First-principles data

Bi4CuFe3Te4 [Pm, #6]
functional: PBEsol
remark: not the ground state
magnetic moment per formula unit: 7.51 μB

NiGeO6H6 [P-1, #2]
functional: r2SCAN+U
remark: the magnetic order is undecided
magnetic moment per formula unit: 0.00 μB

Fe7Al2 [P-3m1]
functional: r2SCAN+rVV10
magnetic moment per formula unit: 17.17 μB

Mn4Co2CdLiS8 [P-42m, #111]
functional: r2SCAN
magnetic moment per formula unit: 13.00 μB

Al3B2 [R-3m, #166]
functional: r2SCAN
magnetic moment per formula unit: 0.00 μB

InCuBa2S4 [P2_1/c, #14]
functional: r2SCAN
magnetic moment per formula unit: 0.00 μB

Y5TlSe8 [I-4, #82]
functional: r2SCAN+rVV10
magnetic moment per formula unit: 0.00 μB

ZrMgAs2 [P6_3mc, #186]
functional: r2SCAN
magnetic moment per formula unit: 0.00 μB

PtLi2O3 [C2/m, #12]
functional: r2SCAN+rVV10
magnetic moment per formula unit: 0.00 μB

CoZn4MgO6 [P3m1, #156]
functional: PBE
remark: not the ground state
magnetic moment per formula unit: 3.01 μB

EuSeO3 [Pnma]
functional: r2SCAN
magnetic moment per formula unit: 7.0 μB

TaSe2 [C2/m]
functional: PBE
magnetic moment per formula unit: 0.00 μB

CoTiO5H3 [Cm, #8]
functional: r2SCAN+rVV10
magnetic moment per formula unit: 0.00 μB

CsCl-type FeV
functional: PBE
magnetic moment per formula unit: 0.8 μB

Ru2MoZrP2 [P2_1/m, #11]
functional: PBEsol
magnetic moment per formula unit: 0.00 μB

GdCo2RuB2 [Cmmm]
functional: r2SCAN
magnetic moment per formula unit: 5.60 μB

C16H8MnN10O4 [P2_1/c, #14]
functional: r2SCAN+rVV10
magnetic moment per formula unit: 5.00 μB

BiSbO2S [P2_1/m, #11]
functional: r2SCAN+D4
magnetic moment per formula unit: 0.00 μB

3C-SiC
functional: PBE
magnetic moment per formula unit: 0.00 μB

Co2ThAs2 [I4/mmm, #139]
functional: r2SCAN
magnetic moment per formula unit: 0.00 μB

PbBi2Se4 [R-3m]
functional: r2SCAN+rVV10
magnetic moment per formula unit: 0.00 μB

AlSiCN [Pca2_1, #29]
functional: r2SCAN
magnetic moment per formula unit: 0.00 μB

Nd2GeO5 [P21/c]
functional: r2SCAN
remark: 4f moments left out
magnetic moment per formula unit: 0.00 μB

Ti2AlAgO6 [Pm, #6]
functional: r2SCAN
magnetic moment per formula unit: 0.00 μB